DFT results

AgAsS in No. 62, electrons in the conduction band
functional: HSE06+SOC
thermoelectric power at 600 K and a carrier density of 1e+18 cm⁻³: -565 μV/K
thermoelectric power at 600 K and a carrier density of 1e+19 cm⁻³: -386 μV/K
thermoelectric power at 600 K and a carrier density of 1e+20 cm⁻³: -205 μV/K
thermoelectric power at 600 K and a carrier density of 1e+21 cm⁻³: -59 μV/K

SrSb2 in No. 11, holes
functional: HSE06+SOC
thermoelectric power at 600 K and a carrier density of 1e+18 cm⁻³: -9 μV/K
thermoelectric power at 600 K and a carrier density of 1e+19 cm⁻³: 54 μV/K
thermoelectric power at 600 K and a carrier density of 1e+20 cm⁻³: 117 μV/K
thermoelectric power at 600 K and a carrier density of 1e+21 cm⁻³: 42 μV/K

AlMg14CuO16 in No. 123, electrons in the conduction band
functional: r2SCAN+SOC
remark: The undoped crystal's own electrons and holes change the coefficient by 10 μV/K or more up to 10¹⁸ per cm³ at 900 K, and the second set's often at heavier doping and lower temperature too. Those values hang on the gap, and on giving electrons and holes the same relaxation time. r2SCAN usually makes a gap too narrow. HSE06 gives these bands a gap of 2.36 eV
thermoelectric power at 600 K and a carrier density of 1e+18 cm⁻³: -452 μV/K
thermoelectric power at 600 K and a carrier density of 1e+19 cm⁻³: -258 μV/K
thermoelectric power at 600 K and a carrier density of 1e+20 cm⁻³: -96 μV/K

ZnCu2SiSeS3 in No. 8, electrons in the conduction band
functional: HSE06+SOC
thermoelectric power at 600 K and a carrier density of 1e+18 cm⁻³: -397 μV/K
thermoelectric power at 600 K and a carrier density of 1e+19 cm⁻³: -209 μV/K
thermoelectric power at 600 K and a carrier density of 1e+20 cm⁻³: -94 μV/K